Calculated properties

## lithium orthotantalate in P2/c, monoclinic
r²SCAN results
root mean square displacement (RMSD) of Li along the crystallographic a axis at 298 K: 0.122 Å
r.m.s. amplitude of vibration of lithium parallel to the b axis at 298 K: 0.121 Å
u_rms of Li along c at 298 K: 0.120 Å
root mean square displacement (RMSD) of Ta along the crystallographic a axis at 298 K: 0.062 Å
r.m.s. amplitude of vibration of tantalum parallel to the b axis at 298 K: 0.063 Å
u_rms of Ta along c at 298 K: 0.063 Å

## CaSn₂Te₃ in Immm, orthorhombic
r2SCAN+rVV10 results
root mean square displacement (RMSD) of Te along the crystallographic a axis at 298 K: 0.107 Å
r.m.s. amplitude of vibration of tellurium parallel to the b axis at 298 K: 0.109 Å
u_rms of Te along c at 298 K: 0.105 Å

## Co₂InNb₂Sb in I4̄2d, tetragonal
r²SCAN results
u_rms of Nb along c at 298 K: 0.061 Å
u_rms of Nb perpendicular to c at 298 K: 0.061 Å
u_rms of Co along c at 298 K: 0.063 Å
u_rms of Co perpendicular to c at 298 K: 0.062 Å
u_rms of In along c at 298 K: 0.065 Å
u_rms of In perpendicular to c at 298 K: 0.066 Å

## CoMgO₁₂P₄ in C2/c, monoclinic
r2SCAN+U results
root mean square displacement (RMSD) of Mg along the crystallographic a axis at 298 K: 0.082 Å
r.m.s. amplitude of vibration of magnesium parallel to the b axis at 298 K: 0.076 Å
u_rms of Mg along c at 298 K: 0.083 Å
root mean square displacement (RMSD) of Co along the crystallographic a axis at 298 K: 0.077 Å
r.m.s. amplitude of vibration of cobalt parallel to the b axis at 298 K: 0.078 Å
u_rms of Co along c at 298 K: 0.073 Å

## BiINiO₆ in P3̄1c, trigonal
r²SCAN results
u_rms of Bi along c at 298 K: 0.076 Å
u_rms of Bi perpendicular to c at 298 K: 0.080 Å
u_rms of Ni along c at 298 K: 0.084 Å
u_rms of Ni perpendicular to c at 298 K: 0.065 Å
u_rms of I along c at 298 K: 0.066 Å
u_rms of I perpendicular to c at 298 K: 0.057 Å

## Ge₃O₂₅P₆Si₂ in P3̄1c, trigonal
r²SCAN results
u_rms of O along c at 298 K: 0.103 Å
u_rms of O perpendicular to c at 298 K: 0.096 Å

## F₂Mn₃O₄Si in Pnma, orthorhombic
r2SCAN+U results
root mean square displacement (RMSD) of Mn along the crystallographic a axis at 298 K: 0.084 Å
r.m.s. amplitude of vibration of manganese parallel to the b axis at 298 K: 0.084 Å
u_rms of Mn along c at 298 K: 0.086 Å
root mean square displacement (RMSD) of Si along the crystallographic a axis at 298 K: 0.077 Å
r.m.s. amplitude of vibration of silicon parallel to the b axis at 298 K: 0.073 Å
u_rms of Si along c at 298 K: 0.064 Å

## Cu₃S₃Sc in R3̄, rhombohedral
r²SCAN results
u_rms of Cu along c at 298 K: 0.124 Å
u_rms of Cu perpendicular to c at 298 K: 0.117 Å
u_rms of Sc along c at 298 K: 0.090 Å
u_rms of Sc perpendicular to c at 298 K: 0.090 Å
u_rms of S along c at 298 K: 0.087 Å
u_rms of S perpendicular to c at 298 K: 0.086 Å

## Ag2MnSnSe4 in Pmn21
r2SCAN+rVV10 results
root mean square displacement (RMSD) of Ag along the crystallographic a axis at 298 K: 0.234 Å
r.m.s. amplitude of vibration of silver parallel to the b axis at 298 K: 0.208 Å
u_rms of Ag along c at 298 K: 0.190 Å
root mean square displacement (RMSD) of Mn along the crystallographic a axis at 298 K: 0.145 Å
r.m.s. amplitude of vibration of manganese parallel to the b axis at 298 K: 0.162 Å
u_rms of Mn along c at 298 K: 0.152 Å

## Ba₃Cu₂Mg₂Sb₄ in P3̄m1, trigonal
r2SCAN+rVV10 results
u_rms of Ba along c at 298 K: 0.102 Å
u_rms of Ba perpendicular to c at 298 K: 0.102 Å
u_rms of Mg along c at 298 K: 0.108 Å
u_rms of Mg perpendicular to c at 298 K: 0.109 Å
u_rms of Cu along c at 298 K: 0.122 Å
u_rms of Cu perpendicular to c at 298 K: 0.110 Å

## Ba2Hf3S8 in C2/m
r2SCAN+rVV10 results
root mean square displacement (RMSD) of S along the crystallographic a axis at 298 K: 0.109 Å
r.m.s. amplitude of vibration of sulfur parallel to the b axis at 298 K: 0.109 Å
u_rms of S along c at 298 K: 0.113 Å

## cobalt pyroborate in P1̄, triclinic
r2SCAN+U results
root mean square displacement (RMSD) of O along the crystallographic a axis at 298 K: 0.099 Å
r.m.s. amplitude of vibration of oxygen parallel to the b axis at 298 K: 0.081 Å
u_rms of O along c at 298 K: 0.081 Å

## Ca₂CuF₈Sr in P1̄, triclinic
r²SCAN results
root mean square displacement (RMSD) of Cu along the crystallographic a axis at 298 K: 0.125 Å
r.m.s. amplitude of vibration of copper parallel to the b axis at 298 K: 0.104 Å
u_rms of Cu along c at 298 K: 0.094 Å
root mean square displacement (RMSD) of F along the crystallographic a axis at 298 K: 0.126 Å
r.m.s. amplitude of vibration of fluorine parallel to the b axis at 298 K: 0.116 Å
u_rms of F along c at 298 K: 0.116 Å

## C6H12Li2O12S2 in P-1
r2SCAN+rVV10 results
root mean square displacement (RMSD) of C along the crystallographic a axis at 298 K: 0.111 Å
r.m.s. amplitude of vibration of carbon parallel to the b axis at 298 K: 0.104 Å
u_rms of C along c at 298 K: 0.106 Å
root mean square displacement (RMSD) of O along the crystallographic a axis at 298 K: 0.138 Å
r.m.s. amplitude of vibration of oxygen parallel to the b axis at 298 K: 0.133 Å
u_rms of O along c at 298 K: 0.130 Å

## CFNSSn in Pnma, orthorhombic
r2SCAN+rVV10 results
root mean square displacement (RMSD) of Sn along the crystallographic a axis at 298 K: 0.147 Å
r.m.s. amplitude of vibration of tin parallel to the b axis at 298 K: 0.156 Å
u_rms of Sn along c at 298 K: 0.166 Å
root mean square displacement (RMSD) of C along the crystallographic a axis at 298 K: 0.148 Å
r.m.s. amplitude of vibration of carbon parallel to the b axis at 298 K: 0.160 Å
u_rms of C along c at 298 K: 0.158 Å

## Cu₂HgS₃SnTe in Cm, monoclinic
r²SCAN results
root mean square displacement (RMSD) of S along the crystallographic a axis at 298 K: 0.107 Å
r.m.s. amplitude of vibration of sulfur parallel to the b axis at 298 K: 0.111 Å
u_rms of S along c at 298 K: 0.108 Å